Computed values

Crystal & Symmetry & System & Method & Remark & Result \\
\hline
bcc Na & - & neutral interstitial C (C$_{\mathrm{i}}$), 32-atom cell & r2SCAN & doubtful & average DOS within approximately ±0.4 eV of the Fermi level 0.507 states/eV per atom \\
Ba$_{2}$Nb$_{5}$O$_{9}$ & P4/mmm & Cl substitutional on O (Cl$_{\mathrm{O}}$) (site 1 of 4), 1 in 18 & r2SCAN & - & average DOS within approximately ±0.4 eV of the Fermi level 0.216 states/eV per atom \\
Ta3Se2 & I4/mmm & - & r2SCAN+rVV10 & - & average DOS within approximately ±0.4 eV of the Fermi level 0.496 states/eV per atom \\
In$_{2}$Ge$_{2}$Te$_{7}$ & C2/m & - & PBEsol & - & average DOS within approximately ±0.4 eV of the Fermi level 0.245 states/eV per atom \\
HfSn$_{3}$S$_{4}$Se$_{2}$Te$_{2}$ & Cm & -2.4% biaxial strain in the (001) plane & r2SCAN+D3(BJ) & - & average DOS within approximately ±0.4 eV of the Fermi level 0.198 states/eV per atom; E(ε) − E(0) 6.039 meV/atom; average in-plane stress (σ$_{xx}$ + σ$_{yy}$)/2 (tensile > 0) -1.559 GPa \\
Al$_{5}$GaAs$_{5}$Se & P1 & on the lattice of ScAl5As5Se & LDA & - & average DOS within approximately ±0.4 eV of the Fermi level 0.350 states/eV per atom \\
BaW$_{4}$O$_{12}$ & Im-3m & - & OFR2 & - & average DOS within approximately ±0.4 eV of the Fermi level 0.165 states/eV per atom \\
Au$_{5}$AgSi & P4/mmm & neutral Si vacancy (V$_{\mathrm{Si}}$), 28-atom cell & PBEsol & - & average DOS within approximately ±0.4 eV of the Fermi level 0.293 states/eV per atom \\
Nb3MoN4 & P-6m2 & - & r2SCAN & - & average DOS within approximately ±0.4 eV of the Fermi level 0.316 states/eV per atom \\
HfZr2Pt4Ge4 & Immm & - & r2SCAN+rVV10 & doubtful: the average over energy may be far from the value at the Fermi level itself, and can even change the other way & average DOS within approximately ±0.4 eV of the Fermi level 0.303 states/eV per atom \\
ScTaC$_{2}$ & Pmmn & B substitutional on C (B$_{\mathrm{C}}$) (next to 2 Sc and 4 Ta), 25% B & WC & - & average DOS within approximately ±0.4 eV of the Fermi level 0.284 states/eV per atom \\
SrPd$_{4}$Bi$_{2}$ & I4/mcm & Au substitutional on Pd (Au$_{\mathrm{Pd}}$), 12.5% Au & r2SCAN & - & average DOS within approximately ±0.4 eV of the Fermi level 0.473 states/eV per atom \\
La$_{2}$RhSi$_{3}$ & P6/mmm & neutral Si interstitial (Si$_{\mathrm{i}}$), 24-atom cell & rev-vdW-DF2 & - & average DOS within approximately ±0.4 eV of the Fermi level 0.384 states/eV per atom \\
Ti6Te3Se & Amm2 & - & r2SCAN+D3(BJ) & - & average DOS within approximately ±0.4 eV of the Fermi level 0.706 states/eV per atom; maximum zone-centre vibrational frequency of the computational cell 319.7 cm⁻¹; energy relative to the composition-weighted average of Ti$_{3}$Te$_{2}$ and Ti$_{3}$Se$_{2}$ in their I4/mmm forms 8.234 meV/atom \\
AlB2 & P6/mmm & - & PBEsol & - & average DOS within approximately ±0.4 eV of the Fermi level 0.125 states/eV per atom; orientationally averaged unscreened plasma frequency 9.097 eV; unscreened plasma energy in the basal plane 8.428 eV; ħω_p,c 10.30 eV; product of resistivity and electron mean free path, averaged over directions 8.900 10⁻¹⁶ Ω m²; ab-plane ρ × λ 10.65 10⁻¹⁶ Ω m² \\
Nb$_{6}$CN$_{5}$ & P-3m1 & - & r2SCAN+SOC & - & average DOS within approximately ±0.4 eV of the Fermi level 0.434 states/eV per atom \\